Computed values

Q: What does HSE12 give for tetragonal NNbTa in P4/nmm?
A: The D(E) averaged from about 0.2 eV below to about 0.2 eV above E$_{F}$ is 0.358 states/eV per atom.

Task: estimate the r2SCAN result for MoSi$_{2}$/GaAs(100).
Answer: interface energy per unit area 2.16 J/m^2